When the Si–a-Si0.8Al0.2O1.63N0.18 interface is calculated with dielectric-dependent PBE0 (remark: a learned potential made the glass; this method failed its lab check), the calculated forbidden gap width of the dielectric is 8.224 eV.

When the GaAs–a-ScYO3 interface is calculated with dielectric-dependent PBE0 (remark: a learned potential made the glass; this method failed its lab check), the calculated forbidden gap width of the dielectric is 5.879 eV.

When the 1L WS2–a-Hf0.9Si0.1O1.45N0.36 interface is calculated with dielectric-dependent PBE0 (remark: a learned potential made the glass; this method failed its lab check), the calculated forbidden gap width of the dielectric is 4.940 eV.

We ran dielectric-dependent PBE0 on the SiGe3–a-B2O3 interface (remark: a learned potential made the glass; this method failed its lab check) and found that its calculated forbidden gap width of the dielectric is 10.384 eV.